Calculated properties

Zn₇P₁₀ in Fdd2, point defect S_P, on the 16b lattice site at 0.08, 0.25, 0.21 by r2SCAN with HSE06 band edges (remark: further charges may be stable) → (+1/0) thermodynamic transition level above the valence band edge 2.10 eV, (+1/0) thermodynamic transition level below the conduction band edge 0.02 eV
rhombohedral KNbO3 in R3m, +2% biaxial strain in the (11-20) plane by r2SCAN+D3(BJ) → lowest zone-center optical phonon frequency (negative if imaginary) 167.4 cm^-1, direction-averaged optical dielectric constant 4.742, direction-averaged n(0) 2.178; vs observed: unstrained KNbO3 (Amm2): electronic permittivity 4.69, refractive index 2.23
Co₄AuSe₈ in F-43m by r2SCAN → Vzz(Co) -0.35 ×10²¹ V/m², cobalt electric field gradient (EFG) asymmetry parameter 0.00, modulus of the cobalt nuclear quadrupole coupling e²Qq/h 3.51 MHz, highest Co NQR frequency 0.753 MHz, Vzz(Au) 0.00 ×10²¹ V/m²
manganotantalite (MnTa₂O₆) by r2SCAN+U shifted to the HSE06 gap → direct optical absorption onset E_onset at 1 μm⁻¹ 3.35 eV, computed absorption threshold measured from the band-gap energy 0.14 eV, direct optical absorption onset E_onset at 10 μm⁻¹ 3.79 eV, α_direct at λ = 589 nm 0.00 per μm, ideal solar cell efficiency for a 0.5 μm thick absorber with direct absorption only 1.9 %
stannite Cu2ZnGeS4 in I-42m, Cu on Zn's site by r2SCAN with HSE06 band edges → (0/-1) thermodynamic transition level above the valence band edge 0.09 eV, (0/-1) thermodynamic transition level below the conduction band edge 1.55 eV
NaMgNpBr₆ in P-31c by r2SCAN+U → E_hull 37 meV atom⁻¹, crystal density 4.41 g cm⁻³
NiMnV₄O₁₂ in C2 by r2SCAN+U shifted to the HSE06 gap → index of refraction at 589 nm for light polarized 4° from the c-axis 2.15, n (E ∥ b, λ = 589 nm) 2.35, n (λ = 589 nm, E nearly ⊥ bc) 2.37
FeAl12 in Im-3 by r2SCAN → per-atom electron population of the occupied Fe(3d) states 7.1, band center ε_3d − EF of occupied Fe states -2.33 eV, per-atom electron population of the occupied Al(3p) states 2.1, band center ε_3p − EF of occupied Al states -4.38 eV
Cu₂Si₂As₃P in C2 by r2SCAN → avg. Im ε_inter for λ from 800 to 2500 nm 16
C₁₁H₂₁NO₇ in P2₁ by r2SCAN+rVV10 → Bader partial charge averaged over C sites 0.49 e, Bader partial charge averaged over H sites 0.21 e, Bader partial charge averaged over O sites -1.21 e, Bader partial charge averaged over N sites -1.33 e
Y₂Ir₂Ga₃ in C2/m by r2SCAN → colour parameter L* 74, CIELAB a* (+ red, − green) 2, CIELAB b* 5, metric chroma C*ab 5
Rb2K3LiO2Te in Pmm2 by PBEsol → B0 22 GPa
CdSiN2 in Pna21, at 300 K by r2SCAN → 50% thermal conductivity accumulation frequency at 100 nm grain size 82 cm^-1, 90% thermal conductivity accumulation frequency at 100 nm grain size 372 cm^-1
TiRuTe in F-43m by PET-OMAD-S (machine-learned potential) → B0 124 GPa
Rb4BiH in Cmcm by r2SCAN+rVV10 → electron density-of-states effective mass 0.28 m_0, effective density of states in the conduction band at room temperature 3.6e+18 per cm³, energy difference between the first and second conduction bands 0.61 eV, effective mass of holes 1.4 m_0, DOS effective mass m*_DOS (holes) 1.6 m_0, effective density of states for holes at room temperature 5.2e+19 per cm³
TiSn₂O₆ in P4₂/mnm by r2SCAN → vibrational frequency with the highest IR intensity 230 cm^-1, band strength A of the most intense IR absorption 2627 km/mol, infrared intensity sum 11405 km/mol, maximum polar-mode LO frequency ωLO 762 cm^-1
YbRu₄B₄ in I4₁/acd by r2SCAN → modulus of the boron nuclear quadrupole coupling e²Qq/h 0.425 MHz, highest B NQR frequency 0.236 MHz
TlPO4·H2O in P-1 by r2SCAN → E_hull 0.0 meV atom⁻¹, cohesive energy Ec 4.23 eV atom⁻¹, crystal density 5.43 g cm⁻³, DFT+SOC formation energy -1.514 eV atom⁻¹
MnZnSn₄ in I4/mcm by r2SCAN (remark: metallic, and in good metals electrons carry most of the heat) → B/G ratio 3.07, longitudinal sound velocity vL 3.24 km/s, speed of sound (transverse waves) 1.54 km/s, Debye velocity 1.73 km/s, θD 183 K, lower limit of lattice thermal conductivity 0.44 W m-1 K-1
Ba₂ScTaS₆ in P2₁/c, p-type conduction by HSE06 with spin–orbit coupling → thermoelectric power (TEP) at room temperature with doping of 1e+18 per cubic centimetre 587 μV/K, thermoelectric power (TEP) at room temperature with doping of 1e+19 per cubic centimetre 398 μV/K, thermoelectric power (TEP) at room temperature with doping of 1e+20 per cubic centimetre 241 μV/K, thermoelectric power (TEP) at room temperature with doping of 1e+21 per cubic centimetre 102 μV/K
C₄H₆Mn₂O₆ in P2₁/c by r2SCAN+U+rVV10 and HSE06 → maximum polar-mode LO frequency ωLO 3795 cm^-1
zircon-type YAsO₄ in I4₁/amd, geometry: r2SCAN by G0W0 from PBE → computed smallest direct band-gap energy Eg,dir 6.81 eV
Ca10(AsO4)6Se in P-3, at 300 K by r2SCAN → cubic anharmonicity of the forces at classical thermal amplitudes as a percentage of the harmonic term 15, four-phonon percentage of the total scattering rate of heat-carrying phonons 18, percentage contribution of tunneling to thermal conductivity 45
MgHgTe₂ in Pmn2₁ by r2SCAN+rVV10 and r2SCAN (remark: signs depend on the cell's orientation) → e15 -0.09 C/m2, e24 0.14 C/m2, e31 -0.16 C/m2, e32 0.10 C/m2, e33 0.06 C/m2
Sr₆FeIr₂O₁₂ in C2/m, (001) slab, top layer 3 O, then 3 Sr by r2SCAN → mean of the two principal surface stresses (tension positive) 1.9 N/m
BaCa₄Pd₂ in Ima2 by r2SCAN → NN Ca–Pd separation 2.83 Å, NN Ba–Pd separation 3.23 Å
GeP₂O₆F₂ in P-3 by r2SCAN+D3(BJ) (remark: doubtful) → reciprocal of the direction-averaged inverse hole effective mass 3.016 m_0
Cs₂In₂Cl₅ in Imma by r2SCAN+rVV10 → enthalpy of formation -1.69 eV atom⁻¹
BaBi₂O₅ in Cmcm by r2SCAN with spin–orbit coupling (remark: The undoped crystal's own electrons and holes change the coefficient by 10 μV/K or more up to 10²⁰ per cm³ at 300 K, up to 10²¹ at 600 K and up to 10²¹ at 900 K, and the second set's often at heavier doping and lower temperature too. Those values, of which some even have their sign reversed, hang on the overlap, and on giving electrons and holes the same relaxation time. r2SCAN can close a real gap. HSE06 gives these bands no gap) → intrinsic S at room temperature -10 μV/K, intrinsic S at 600 K -13 μV/K, intrinsic S at 900 K -7 μV/K
NaPu₄O₁₂ in P-1 by r2SCAN+U → E_hull 149 meV atom⁻¹, crystal density 7.13 g cm⁻³
P12O25 in P21/m by r2SCAN+rVV10 → total magnetic moment per atom 0.00 μB/atom
VZn in P4/mmm by r2SCAN → ρλ product along the least favorable axis 15.2 ×10⁻¹⁶ Ω m²